Calculated properties

MACE-MPA-0 (machine-learned potential) run on Zn2GdGe2 [I4/mmm] finished: volume of the unit cell = 191.0 Å³, number of atoms in the cell = 10